double perovskite SnMgLa2O6; r²SCAN+U, scaled to measurement; Mn²⁺ luminescence energy from r2SCAN+U: 1.76 eV